Simulation summary

hexagonal K2CO3 in P63/mcm, no. 193 by r²SCAN -> unit cell volume (12 atoms) 178.9 Å³
trigonal PtTi3S8 in P-3m1, no. 164 by vdW-DF2 -> unit cell volume 256.8 Å³, number of formula units Z 1
Cd2PbO4 in C2/m by r2SCAN+rVV10 -> volume of the conventional unit cell 195.8 Å³, number of formula units Z 2
Sc3CoPt2 in P4/mmm by BLYP -> unit cell volume (6 atoms) 107.5 Å³
Zr3Ag3Cu2 in P-62m by EAM (force field) (remark: doubtful: it relaxed to a cell whose proportions differ from the given one's by over 8%) -> unit cell volume (Z = 1) 143.5 Å³
wurtzite CdS in P63mc by RPBE -> conventional cell volume (Z = 2) 108.3 Å³, volume per atom 27.07 Å³
trigonal AlScInN3 in P3m1, no. 156 by PBEsol -> volume of the conventional unit cell (Z = 2) 160.3 Å³
orthorhombic Ga2CuCo2Ti in Amm2, no. 38 by r²SCAN -> unit cell volume 149.2 Å³, number of atoms in the cell 12